Calculated properties

With DFT-LDA, we obtain for a substitutional Se impurity at the Te site (Se_{Te}) in La5InTe4 [I4/m, tetragonal] (1 in 16) (remark: doubtful: it includes the strain energy of another functional's geometry) a substitution energy of -0.63 eV.
With hybrid DFT (HSE06), we obtain for a substitutional Ge impurity at the Si site (Ge_{Si}) in SrAl3Si [I4mm, tetragonal] (1 in 5) a substitution energy of -0.21 eV.